{"formula": "HfW2O8", "sg": "P-3m1", "xc": "rev-vdW-DF2", "cell volume V (11 atoms) [Å³]": 178.2, "volume per atom [Å³]": 16.20}
{"formula": "SnGe", "sg": "P63mc", "xc": "PBEsol", "cell volume V (4 atoms) [Å³]": 114.1, "volume per atom [Å³]": 28.54}
{"formula": "Ga2AlP2As", "sg": "Imm2", "xc": "r2SCAN", "cell volume V [Å³]": 253.5, "number of atoms in the cell": 12, "volume per atom [Å³]": 21.13}
{"formula": "Na₂Se₅", "sg": "C2/m, no. 12", "xc": "r2SCAN", "cell volume V [Å³]": 353.7, "number of formula units Z": 2}
{"formula": "HfTaNbC₃", "sg": "I4mm, no. 107", "xc": "r2SCAN", "cell volume V [Å³]": 138.8, "number of formula units Z": 2}
{"formula": "Sc4Sb2AsP", "sg": "P-3m1", "xc": "HISS", "cell volume V [Å³]": 179.1, "number of atoms in the cell": 8}
{"formula": "MnCo", "sg": "P6̄m2, no. 187", "xc": "OFR2", "cell volume V (2 atoms) [Å³]": 20.02, "volume per atom [Å³]": 10.01}
{"formula": "Cs₂SiTeSe₂", "sg": "C2/m, no. 12", "xc": "r²SCAN+rVV10", "cell volume V [Å³]": 925.2, "number of atoms in the cell": 24}
{"formula": "ScCr₂Ge₂", "sg": "I4/mmm, no. 139", "xc": "HSE06", "cell volume V (Z = 2) [Å³]": 173.8, "volume per atom [Å³]": 17.38}
{"formula": "Mg₂PI", "sg": "P3m1, no. 156", "xc": "RPBE+D3", "cell volume V (4 atoms) [Å³]": 100.7}
{"formula": "Ta2Ru", "sg": "I4/mmm", "xc": "HSE06", "cell volume V [Å³]": 98.06, "number of formula units Z": 2, "volume per atom [Å³]": 16.34}
{"formula": "BaAu₂", "sg": "P6/mmm, no. 191", "xc": "HSEsol", "cell volume V (Z = 1) [Å³]": 82.35}
{"formula": "Ba₂Sr₂S₃O", "sg": "I4/mmm, no. 139", "xc": "PBEsol", "cell volume V (16 atoms) [Å³]": 432.6}
{"formula": "YZrN2", "sg": "R-3m", "xc": "r2SCAN", "cell volume V (hexagonal axes) [Å³]": 157.7, "number of atoms in the cell": 12}
{"formula": "Na2WO4", "sg": "Fd-3m", "xc": "r²SCANh", "cell volume V [Å³]": 747.0, "number of formula units Z": 8, "volume per atom [Å³]": 13.34}
{"formula": "KNbO₂F₂", "sg": "Ama2, no. 40", "xc": "r2SCAN", "cell volume V (Z = 4) [Å³]": 373.7, "volume per atom [Å³]": 15.57}